* Ca2YbReO6 (P21/c): r2SCAN site moments (Yb) -0.67 μB, site moments (Re) 0.80 μB
* K₂PbNiO₄ (C2): r²SCAN+U site moments (Ni) 1.63 μB
* Zr₆CrRu₅ (Immm): r2SCAN site moments (Cr) 2.65 μB
* CoIr3 (P4/mmm): r2SCAN site moments (Co) 1.91 μB
* EuGdH₄ (P4/mmm): r2SCAN site moments (Eu) 6.58 μB, site moments (Gd) 6.96 μB
* AgMn₂SnSe₄ (I4̄2m): r²SCAN+rVV10 site moments (Mn) 4.24 μB, site moments (Sn) -0.09 μB, site moments (Se) -0.06 μB
* ZrTi2Co3 (P4/mmm): r2SCAN site moments (Zr) -0.04 μB, site moments (Ti) -0.32 μB
* Sc₆HfIn₅ (Immm): r2SCAN site moments (Hf) 0.48 μB
* Y₂Sc₂Si₂N (I4/mmm): r2SCAN site moments (Y) 0.09 μB, site moments (Sc) 0.06 μB
* Mn₂CrAl (Fm3̄m): r2SCAN site moments (Mn) 3.73 μB, site moments (Cr) -3.02 μB
* Ba₇SrCu₇CoO₂₄ (R3m): r2SCAN site moments (Co) 2.17 μB
* CaPu₂F₇ (R3̄m): r2SCAN site moments (Pu) 4.71 μB
* PuBr₂F (P6₃/mmc): r²SCAN+rVV10 site moments (Pu) 4.46 μB
* RbMnCmWO₆ (P2₁): r²SCAN+U site moments (Mn) -4.06 μB, site moments (Cm) 6.38 μB, site moments (W) -0.04 μB
* La3AgSn2 (Pnma): r2SCAN site moments (Ag) 0.04 μB
* V₅NiIr₄ (P4/mmm): r2SCAN site moments (Ni) 0.63 μB
* Ba₂ZnPaO₆ (Fm3̄m): r2SCAN site moments (Zn) 0.10 μB, site moments (Pa) 0.08 μB, site moments (O) 0.13 μB
* half-Heusler MnIrSb: r2SCAN site moments (Mn) 3.80 μB, site moments (Ir) -0.16 μB, site moments (Sb) -0.09 μB
* Fr₃NpF₆ (C2/m): r²SCAN+U site moments (Np) 3.44 μB
* La₆ZnSb₂ (P6̄2m): r²SCAN+rVV10 site moments (Zn) -0.07 μB
* CoZr₃S₆ (R3̄): r2SCAN site moments (Co) 1.83 μB
* CaMn4In8 (I4/mmm): r2SCAN site moments (Ca) -0.04 μB, site moments (Mn) 3.89 μB
* Na₃CeSn₂S₆ (C2/m): r2SCAN site moments (Ce) 0.40 μB, site moments (Sn) 0.04 μB
* TlAuNpTe₃ (P2₁/m): r²SCAN+rVV10 site moments (Au) -0.04 μB, site moments (Np) 3.53 μB